[r2SCAN+rVV10] monoclinic bismuth tin telluride Bi2SnTe5 (C2/m, #12): cell volume V = 2170 Å³, number of atoms in the cell = 64, volume per atom = 33.91 Å³
[DFT-r2SCAN] orthorhombic La-Ga-Al compound LaGaAl3 (Fmm2, #42): volume of the unit cell (20 atoms) = 414.2 Å³, volume per atom = 20.71 Å³
[r2SCAN+D3(BJ)-ATM] orthorhombic Na3SbS2Se2 (Fmm2, #42): unit-cell volume (Z = 4) = 776.8 Å³
[r2SCAN+rVV10] orthorhombic lithium indium telluride Li5InTe3 (Cmcm, #63): unit cell volume = 917.3 Å³, number of formula units Z = 4, volume per atom = 25.48 Å³
[DFT-PBEsol] LiCuAl (P3m1): unit-cell volume (Z = 2) = 77.76 Å³, volume per atom = 12.96 Å³
[DFT-r2SCAN] CaSiN2 (P21/c): cell volume = 201.0 Å³, number of formula units Z = 4
[DFT-r2SCAN] double perovskite Ba2ScTaO6 (Fm-3m): volume of the unit cell (40 atoms) = 558.8 Å³
[r2SCAN+rVV10] cubic sodium zinc indium fluoride Na3Zn4InF12 (Im-3, #204): volume of the unit cell = 484.4 Å³, number of formula units Z = 2
[DFT-r2SCAN] tetragonal Zr-Re-Os-Be compound Zr3Re3OsBe2 (P4_322, #95): unit cell volume = 571.0 Å³, number of formula units Z = 4
[DFT (LDA)] tetragonal nickel monosilicide (P4/nmm, #129): volume of the conventional unit cell (Z = 2) = 44.24 Å³, volume per atom = 11.06 Å³
[GFN1-xTB (tight binding)] InAl3P4 (P-43m): conventional cell volume = 181.1 Å³, number of formula units Z = 1, volume per atom = 22.64 Å³
[MACE-MPA-0 (machine-learned potential)] tetragonal GeSc2Se2Te2 (I-4m2, #119): volume of the unit cell (14 atoms) = 373.8 Å³
[DFT-r2SCAN] tetragonal Hf-Ta-Ir compound HfTaIr2 (P4/mmm, #123): unit cell volume = 66.12 Å³, number of formula units Z = 1
[DFT-r2SCAN] orthorhombic Pd-Ga compound PdGa (Pnma, #62): unit-cell volume = 125.2 Å³, number of atoms in the cell = 8
[rMS-RPBEl] tetragonal TiInAg2CuSe4 (P-42m, #111): cell volume (Z = 1) = 245.2 Å³
[DFT-r2SCAN] monoclinic SrGeN2 (C2/c, #15): unit cell volume (64 atoms) = 903.7 Å³